CuCoNiF₆ [P4₂nm] / r²SCAN / net moment per formula unit: 0.00 μB
Li2Ti7Cr2O19 [C2/m] / PBE+U / net moment per formula unit: 0.00 μB
Mn₆Ni₁₆As₇ [Fm-3m] / GGA-PBE / net moment per formula unit: 24.85 μB
Tb₃Al [Pm-3m] / GGA-PBEsol (remark: 4f moments left out) / net moment per formula unit: 0.00 μB
PtNi [R-3m] / r²SCAN / net moment per formula unit: 1.12 μB
TlCuCd3Zn7Co2S13 [Cm] / r²SCAN / net moment per formula unit: 0.00 μB
Al₂SnO₄ [Ama2] / HSEsol / net moment per formula unit: 0.00 μB
SmAuGe [P6₃mc] / r²SCAN (remark: 4f moments left out) / net moment per formula unit: 0.00 μB
Mg₁₆InAl₁₂ [I-43m] / r²SCAN / net moment per formula unit: 0.00 μB
Ti₂WPd [P4/mmm] / r²SCAN / net moment per formula unit: 0.00 μB
zinc-blende LiF / r²SCAN / net moment per formula unit: 0.00 μB
Sr₃Mn₅As₄Se₂ [Cm] / r²SCAN+rVV10 / net moment per formula unit: 5.00 μB
Zr₅Al₁₃Ge₂ [I4/m] / r²SCAN / net moment per formula unit: 0.00 μB
Mn₄Fe₂PbSi [P-4m2] / r²SCAN (remark: another spin order may be lower) / net moment per formula unit: 15.52 μB
Rb₅PtO₂Se [P4/mmm] / r²SCAN+rVV10 / net moment per formula unit: 0.00 μB
ZnNi₂V₂O₈ [Cmce] / PBEsol+SOC (remark: another spin order may be lower) / net moment per formula unit: 4.00 μB
Na₅Cd₁₂In₁₂ [I-43m] / r²SCAN / net moment per formula unit: 0.00 μB
W₃RhP₂ [Imm2] / r²SCAN+rVV10 / net moment per formula unit: 0.00 μB
Gd3TaO7 [C2221] / r²SCAN / net moment per formula unit: 0.00 μB
FeSeS [P213] / r²SCAN / net moment per formula unit: 0.00 μB
Y3ZrCu4 [P4/mmm] / r²SCAN / net moment per formula unit: 0.34 μB
LiCuMgSiS₄ [P2₁] / r²SCAN / net moment per formula unit: 0.00 μB
Sc₃AlC₂ [P6₃/mmc] / r²SCAN (remark: the magnetic order is undecided) / net moment per formula unit: 1.03 μB
YFe₄O₆ [R-3m] / r²SCAN+U / net moment per formula unit: 0.00 μB